Simulation summary

Within r²SCAN+U, Na4NiO3 (space group Cc) (remark: the magnetic order is undecided) is found to have a total spin moment of 0.00 μB per formula unit.

orthorhombic Na5 O4 Tl1 (space group Pnc2) was studied in r2SCAN, where its magnetic moment equals 0.00 μB per formula unit.

tetragonal Hf1 Se2 Si6 Ti1 Zr2 (space group P4mm) was studied in r2SCAN, where its magnetic moment equals 0.00 μB/formula unit.

Within N12, orthorhombic Ag1 Al6 Co6 Cu2 (space group Fmmm) (remark: another spin order may be lower) is found to have a magnetic moment per formula unit of 6.22 μB.

Within r²SCAN+U, cubic Cd1 Cs2 F6 V1 (space group Fm-3m) (remark: the magnetic order is undecided) is found to have a net magnetic moment of 3.0 μB per formula unit.

Within r2SCAN, tetragonal C2 Pt1 U2 (space group I4/mmm) is found to have a total spin moment per formula unit of 3.27 μB.

Within r²SCAN+rVV10, In3Se2S2 (space group R-3m) is found to have a total magnetic moment of 0.00 μB per formula unit.

D03 triiron aluminide was studied in WC, where its magnetic moment equals 5.95 μB per formula unit.